Computed values

r2SCAN run on Y4AuTe (Pnma) finished: calculated band gap = 0.00 eV
r2SCAN run on Ti6C3O2N (C2/m) finished: elastic constant (C11) = 481 GPa, elastic constant (C12) = 139 GPa, elastic constant (C13) = 136 GPa, elastic constant (C22) = 484 GPa, elastic constant (C23) = 143 GPa, elastic constant (C33) = 474 GPa
r2SCAN run on NiAu6Zn12 (R-3m) finished: colour CIELAB (L*) = 88, colour CIELAB (a*) = -3, colour CIELAB (b*) = 1, colour CIELAB (C*) = 3
r2SCAN+rVV10 and PBEsol+U run on ZnMnIn4S8 (Cm) finished: static dielectric constant = 11.0